Formula, Space group, Theory, Result
KAgPdBr6, R3, DFT (r2SCAN), "volume of the unit cell (hexagonal axes, Z = 3) 773.8 Å³"
Cu3Au-type Ag3Au, -, DFT-PBE, volume of the unit cell (Z = 1) 71.10 Å³
m-Ni4B3, -, DFT-PBE, volume of the unit cell (Z = 4) 239.9 Å³; volume per atom 8.569 Å³
NaWO3(OH)·H2O, "P21, No. 4", r²SCAN+rVV10, volume of the unit cell 201.4 Å³; number of atoms in the cell 20